DFT results

Formula & Space group & Method & Result \\
\hline
ordered Mg$_{0.5}$Zn$_{0.5}$Sn$_{0.5}$Si$_{0.5}$O$_3$ & R3 & rigid-ion Morse (force field) & unit cell volume (hexagonal axes) 306.9 Å³; number of atoms in the cell 30 \\
half-Heusler YAuSn & - & r²SCAN & unit cell volume 300.4 Å³; number of formula units Z 4 \\
Cu1 Ta1 W2 & Fm$\bar{3}$m & r²SCAN & unit cell volume 248.5 Å³; number of atoms in the cell 16; volume per atom 15.53 Å³ \\
As2 Cs1 Na1 Si1 & Cmme & PBE & unit cell volume (Z = 4) 628.8 Å³; volume per atom 31.44 Å³ \\
F6 Hf1 Sr1 & Fm$\bar{3}$m & r²SCAN & unit cell volume 689.9 Å³; number of atoms in the cell 32 \\
Ca1 Rh4 Sb2 & P4$_2$/mnm & r²SCAN & unit cell volume (14 atoms) 258.0 Å³ \\
Eu2 N1 O3 P1 & C2/m & r2SCAN+rVV10 & unit cell volume (28 atoms) 370.7 Å³ \\
Ta1 V5 & P2/m & PBEsol & unit cell volume (6 atoms) 82.76 Å³; volume per atom 13.79 Å³ \\
Mg2Zn4S5Te & P3 & LDA & unit cell volume 249.6 Å³; number of atoms in the cell 12; volume per atom 20.80 Å³ \\
Mn3Co & Immm & r²SCAN & unit cell volume (8 atoms) 103.4 Å³; volume per atom 12.93 Å³ \\
Ag3 S8 Ti3 & R$\bar{3}$m & r²SCAN & unit cell volume (hexagonal axes, 42 atoms) 843.5 Å³; volume per atom 20.08 Å³ \\
Ge1 K2 Mg1 O4 & I$\bar{4}$ & optPBE-vdW & unit cell volume 255.0 Å³; number of formula units Z 2 \\